Computed values

Compound & Symmetry & Case & Method & Electronic specific heat coefficient [mJ/(mol K²)] & experimental value \\
\hline
D1a WNi4 & - & - & PBEsol+DMFT & 13.730 & - \\
WMoRu2 & P4/mmm, No. 123 & - & PBEsol+DMFT & 11.444 & - \\
Rh3PtGa2 & P-3m1, No. 164 & on the lattice of Rh3NiGa2 & PBEsol+DMFT & 7.242 & - \\
MnSi2 & P6222, No. 180 & - & PBEsol+DMFT & 12.816 & - \\
TiNb4C4 & I4/m & - & PBEsol+DMFT & 12.654 & - \\
V2Sn3S6Se4 & P3m1, No. 156 & +3% uniaxial strain along [11-20] & PBEsol+DMFT & 100.36 & - \\
Ti3Fe2Al(101) surface & P4/mmm, No. 123 & 8.3 Å film & PBEsol+DMFT & 14.232 & - \\
TaNi2 & Fmmm, No. 69 & - & PBEsol+DMFT & 3.336 & - \\
TiTaIr2 & Pm, No. 6 & - & PBEsol+DMFT & 6.676 & - \\
TiHf2B6 & P6/mmm & - & PBEsol+DMFT & 2.268 & - \\
NbN & Cmcm, No. 63 & on the lattice of MoN & PBEsol+DMFT & 1.674 & unstrained NbN (phase not stated): Sommerfeld coefficient 2.6 mJ/(mol K²) (low-temperature specific heat) \\
Co3RhNi2 & P3m1, No. 156 & - & PBEsol+DMFT & 74.76 & - \\